DFT results

K6 Mg1 Na14 Tl18 (Pm-3, cubic) by r2SCAN -> bulk modulus B<sub>0</sub> 19 GPa
Ir3Te4Se2 (C2/m) by r2SCAN -> bulk modulus B<sub>0</sub> 102 GPa
K3Na6AsP2 (Immm) by PBEsol -> bulk modulus B<sub>0</sub> 24 GPa
As1 C3 Hf4 (P6<sub>3</sub>/mmc, hexagonal) by r2SCAN -> bulk modulus B<sub>0</sub> 209 GPa
Ba1 O4 Sn3 (P-62c, hexagonal) by r2SCAN+rVV10 -> bulk modulus B<sub>0</sub> 45 GPa
Cs2 Np1 O4 (I4/mmm, tetragonal) by r2SCAN+rVV10 -> bulk modulus B<sub>0</sub> 55 GPa
O24 Re1 Sn11 (Pmmm, orthorhombic) by r2SCAN -> bulk modulus B<sub>0</sub> 211 GPa
Mn7 P4 (P-6m2, hexagonal) by r2SCAN -> bulk modulus B<sub>0</sub> 123 GPa
Al1 Ge3 Sr4 (Pmm2, orthorhombic) by r2SCAN -> bulk modulus B<sub>0</sub> 40 GPa
Co1 Si1 Ta4 (I422, tetragonal) by r2SCAN -> bulk modulus B<sub>0</sub> 228 GPa
Mo1 O5 Pb2 (C2/m, monoclinic) by r2SCAN -> bulk modulus B<sub>0</sub> 35 GPa
Pd6 Si5 (P2<sub>1</sub>/m, monoclinic) by r2SCAN -> bulk modulus B<sub>0</sub> 160 GPa
CuAl4Si (R-3m) by PBEsol -> bulk modulus B<sub>0</sub> 90 GPa
Pt6 V1 Zn1 (P4/mmm, tetragonal) by r2SCAN -> bulk modulus B<sub>0</sub> 246 GPa
BiN3S4Cl4 (P-1) by r2SCAN+rVV10 -> bulk modulus B<sub>0</sub> 15 GPa
Bi1 S1 Y2 (R-3m, rhombohedral) by r2SCAN -> bulk modulus B<sub>0</sub> 74 GPa